formula, symmetry, method, remark, result
Al1 Co1 Cu1 Ti1, "P4mm, tetragonal", MACE-MPA-0 (machine-learned potential), doubtful: it relaxed to a cell whose proportions differ from the given one's by over 8%, conventional cell volume 52.40 Å³; number of formula units Z 1; volume per atom 13.10 Å³
C1 N4 Sc5, "I4/m, tetragonal", PET-OMAD-S (machine-learned potential), -, conventional cell volume 227.2 Å³; number of formula units Z 2
rock-salt scandium monoselenide, "Fm-3m, cubic", r2SCAN meta-GGA, -, conventional cell volume (Z = 4) 162.9 Å³
Al1 La1 Mo1 O6, "P312, trigonal", r2SCAN meta-GGA, -, conventional cell volume 114.6 Å³; number of atoms in the cell 9